Simulation summary

Crystal & Symmetry & Functional & Result \\
\hline
SnNb$_{2}$Sb$_{3}$ & Fmm2 & PBE & crystallographic density D$_{x}$ 8.29 g/cm3; decomposition energy ΔE$_{d}$ (compound minus competing phases) 32 meV atom⁻¹; cohesive energy 4.41 eV per atom; density of states at the Fermi level 0.64 per eV per atom \\
CsGaCl$_{4}$ (cesium tetrachlorogallate) & P2$_{1}$/m & optB86b-vdW & crystallographic density D$_{x}$ 3.10 g/cm3; decomposition energy ΔE$_{d}$ (compound minus competing phases) -66 meV atom⁻¹ \\